compound & symmetry & method & result \\
\hline
CuNi2B & Cmcm & r2SCAN & unit cell volume 150.7 Å³; number of formula units Z 4 \\
Ag2Rh2Ca3SrN2 & Fmmm & r²SCAN+SOC & unit cell volume 796.4 Å³; number of formula units Z 4 \\
Ba2ScNbO6 & P4/mmm & PBE & unit cell volume 143.1 Å³; number of formula units Z 1 \\
WScBa2O6 & I4/mmm & r²SCAN+U & unit cell volume 276.6 Å³; number of atoms in the cell 20 \\